Simulation summary

| Crystal | Symmetry | Method | Result |
|---|---|---|---|
| Fe6PtNi | Fm-3m | MACE-MPA-0 (machine-learned potential) | unit cell volume 397.1 Å³; number of formula units Z 4; volume per atom 12.41 Å³ |
| monoclinic AlHfBO<sub>5</sub> | C2/m, No. 12 | DFT-r2SCAN | unit cell volume 308.8 Å³; number of formula units Z 4; volume per atom 9.650 Å³ |
| monoclinic Ge<sub>2</sub>BiGaTe<sub>5</sub> | Cm, No. 8 | r2SCAN0 | unit cell volume (18 atoms) 570.9 Å³; volume per atom 31.72 Å³ |
| tetragonal Ti<sub>4</sub>PtCu | P4/mmm, No. 123 | DFT-HSE06 | unit cell volume 93.86 Å³; number of formula units Z 1 |
| tetragonal AuZn<sub>2</sub>Ag | P4/mmm, No. 123 | TM | unit cell volume 60.84 Å³; number of atoms in the cell 4; volume per atom 15.21 Å³ |
| rock-salt HfN | Fm-3m | DFT-r2SCAN | unit cell volume (Z = 4) 91.82 Å³ |
| cubic AuAgCd<sub>2</sub> | Fm-3m, No. 225 | vdW-DF-cx | unit cell volume 293.7 Å³; number of formula units Z 4 |
| InSeF | C2/m | PET-MAD-S 1.6+D3(BJ) (machine-learned potential) | unit cell volume 253.3 Å³; number of formula units Z 4 |
| Sc2Ti2O7 | C2/m | SevenNet-0+D3(BJ) (machine-learned potential) | unit cell volume (Z = 2) 289.5 Å³ |
| cubic LiMgAuSn | F-43m, No. 216 | revPBE | unit cell volume (Z = 4) 307.9 Å³ |
| MgVSi2O6 | C2/c | r2SCAN+U | unit cell volume (Z = 4) 414.0 Å³; volume per atom 10.35 Å³ |
| tetragonal ordered Li<sub>0.25</sub>Na<sub>0.75</sub>I | I-42m, No. 121 | DFT-r2SCAN | unit cell volume 660.6 Å³; number of atoms in the cell 16 |
| defect chalcopyrite ZnGa<sub>2</sub>Se<sub>4</sub> | - | PET-OMat-S (machine-learned potential) | unit cell volume (Z = 2) 351.7 Å³ |
| tetragonal TaNbRu<sub>4</sub>Ni<sub>2</sub> | I4/mmm, No. 139 | DFT-r2SCAN | unit cell volume 219.1 Å³; number of formula units Z 2; volume per atom 13.69 Å³ |
| Rb2K5CaH4 | P4/mmm | DFT-r2SCAN | unit cell volume (12 atoms) 510.1 Å³ |
| tetragonal ordered AlSb<sub>0.5</sub>As<sub>0.5</sub> | P-4m2, No. 115 | r2SCAN+rVV10 | unit cell volume (4 atoms) 103.3 Å³; volume per atom 25.82 Å³ |